Simulation summary

When cubic ZrIrCuAl (F-43m, no. 216) is calculated with mBEEF, the D(E) averaged from about 0.2 eV below to about 0.2 eV above EF is 0.648 states/eV per atom and the average Fermi velocity is 3.783 10⁵ m/s.
When monoclinic CaZn2Ge2 (C2/m, no. 12) is calculated with SCAN, the D(E) averaged from about 0.2 eV below to about 0.2 eV above EF is 0.161 states/eV per atom.
When monoclinic MgSc2HfN4 (P2/m, no. 10) is calculated with LDA, the D(E) averaged from about 0.2 eV below to about 0.2 eV above EF is 0.041 states/eV per atom.
When hexagonal Yb3AuIn3Ge2(10-10) (P-62m, no. 189) (thickness t = 12.6 Å) is calculated with PBEsol, the D(E) averaged from about 0.2 eV below to about 0.2 eV above EF is 3.525 states/eV per atom.
When Cu3AsTe4 (I-42m) (+4.5% shear strain between [110] and [001]) is calculated with PBEsol, the D(E) averaged from about 0.2 eV below to about 0.2 eV above EF is 0.392 states/eV per atom, the E_strain is 4.617 meV/atom and the shearing stress is 1.213 GPa.
When hexagonal HfTe2 (P63mc, no. 186) is calculated with rVV10, the D(E) averaged from about 0.2 eV below to about 0.2 eV above EF is 0.280 states/eV per atom.
When tetragonal Fe2CoGe (P4/mmm, no. 123) (ε_biax = +0.5% in the (100) plane) is calculated with HSE06, the D(E) averaged from about 0.2 eV below to about 0.2 eV above EF is 0.270 states/eV per atom, the degree of spin polarisation around EF is -13.21 %, the largest local magnetic moment (spin contribution) is 3.220 Bohr magnetons, the E_strain is 0.309 meV/atom and the direction-averaged in-plane stress σip (positive for tension) is 0.925 GPa.
When trigonal Hf6CN2(11-20) (P-31m, no. 162) (thickness t = 5.6 Å) is calculated with HSE06, the D(E) averaged from about 0.2 eV below to about 0.2 eV above EF is 0.811 states/eV per atom.
We ran PBEsol on monoclinic MoAs2 (C2/m, no. 12) (ε_biax = -1% in the (010) plane) and found that its D(E) averaged from about 0.2 eV below to about 0.2 eV above EF is 0.348 states/eV per atom, its E_strain is 3.851 meV/atom and its direction-averaged in-plane stress σip (positive for tension) is -3.675 GPa.
We ran HSE06 on tetragonal Nb5W4 (I4/mmm, no. 139) and found that its D(E) averaged from about 0.2 eV below to about 0.2 eV above EF is 0.680 states/eV per atom.
When orthorhombic ZrTi3 (Cmcm, no. 63) is calculated with LDA, the D(E) averaged from about 0.2 eV below to about 0.2 eV above EF is 1.296 states/eV per atom.
When orthorhombic Zn3Cu2O5 (Immm, no. 71) is calculated with r2SCAN, the D(E) averaged from about 0.2 eV below to about 0.2 eV above EF is 0.219 states/eV per atom.